Calculated properties

4H-carborundum in P63mc, +3.6% biaxial strain in the (0001) plane; LDA (VWN); computed band gap E_g 1.85 eV [experiment: unstrained SiC (4H, P63mc): band gap = 3.26 eV (indirect)]
ZrTiTlC in P-3m1; DFT-r2SCAN; V/N 16.9 Å³ per atom
orthorhombic Fe4YSi2 in Pnnm; DFT-r2SCAN; computed band gap E_g 0.00 eV
rhombohedral TlCN in R3m; DFT-HSE06; computed lowest direct bandgap 5.04 eV